Calculated properties

r2SCAN+rVV10 run on Cs2AgAlCl6 [P-3m1] finished: nearest-neighbour bond length d(Al–Cl) = 2.35 Å, nearest-neighbour bond length d(Ag–Cl) = 2.70 Å, nearest-neighbour bond length d(Cs–Cl) = 3.56 Å
r2SCAN+rVV10 run on GdBiO₂Br₂ [#99] finished: nearest-neighbour bond length d(Gd–O) = 2.28 Å, nearest-neighbour bond length d(Bi–O) = 2.30 Å, nearest-neighbour bond length d(Gd–Br) = 3.14 Å, nearest-neighbour bond length d(Bi–Br) = 3.21 Å
r²SCAN run on Y2BiO2 [I4/mmm] finished: nearest-neighbour bond length d(Y–O) = 2.22 Å, nearest-neighbour bond length d(Y–Bi) = 3.56 Å
r²SCAN run on Ba2PbCeO6 [P21/c] finished: nearest-neighbour bond length d(Pb–O) = 2.18 Å, nearest-neighbour bond length d(Ce–O) = 2.23 Å, nearest-neighbour bond length d(Ba–O) = 2.72 Å
r²SCAN run on Zr₃NiSi₃ [#12] finished: nearest-neighbour bond length d(Ni–Si) = 2.26 Å, Si–Si nearest-neighbor distance = 2.42 Å, nearest-neighbour bond length d(Zr–Si) = 2.71 Å
r²SCAN run on Ru₂ZrSn [#123] finished: nearest-neighbour bond length d(Ru–Sn) = 2.79 Å, nearest-neighbour bond length d(Ru–Zr) = 2.79 Å
r2SCAN+rVV10 run on KOsONBr₅ [#2] finished: nearest-neighbour bond length d(O–N) = 1.14 Å, nearest-neighbour bond length d(Os–N) = 1.74 Å, nearest-neighbour bond length d(Os–Br) = 2.48 Å, nearest-neighbour bond length d(K–Br) = 3.30 Å
r2SCAN+U run on Mn5SnO8 [P1] finished: nearest-neighbour bond length d(Mn–O) = 1.89 Å, nearest-neighbour bond length d(Sn–O) = 1.96 Å
r²SCAN run on SrPdAgGe₂ [#119] finished: Ge–Ge nearest-neighbor distance = 2.52 Å, nearest-neighbour bond length d(Ag–Ge) = 2.59 Å, nearest-neighbour bond length d(Pd–Ge) = 2.59 Å, nearest-neighbour bond length d(Sr–Ge) = 3.39 Å
r²SCAN run on Y3Sb5O12 [I-43m] finished: nearest-neighbour bond length d(Sb–O) = 1.96 Å, nearest-neighbour bond length d(Y–O) = 2.24 Å
r²SCAN run on Ta₄Rh₅As₅ [#82] finished: nearest-neighbour bond length d(Rh–As) = 2.50 Å, nearest-neighbour bond length d(Ta–Rh) = 2.51 Å
r²SCAN run on SrAu2Si2 [I4/mmm] finished: nearest-neighbour bond length d(Au–Si) = 2.52 Å, nearest-neighbour bond length d(Sr–Si) = 3.43 Å
r²SCAN run on Ba₁₂PtAg₆ [#148] finished: nearest-neighbour bond length d(Ba–Pt) = 3.11 Å, nearest-neighbour bond length d(Ba–Ag) = 3.28 Å
r2SCAN+rVV10 run on CsAcSnS₃ [#11] finished: nearest-neighbour bond length d(Sn–S) = 2.51 Å, nearest-neighbour bond length d(Ac–S) = 2.94 Å, nearest-neighbour bond length d(Cs–S) = 3.53 Å
r2SCAN+rVV10 run on Rb₂BaZn₂Se₄ [#12] finished: nearest-neighbour bond length d(Zn–Se) = 2.39 Å, nearest-neighbour bond length d(Ba–Se) = 3.19 Å, nearest-neighbour bond length d(Rb–Se) = 3.46 Å
r²SCAN run on KGaP₂O₇ [#14] finished: nearest-neighbour bond length d(P–O) = 1.49 Å, nearest-neighbour bond length d(Ga–O) = 1.92 Å, nearest-neighbour bond length d(K–O) = 2.73 Å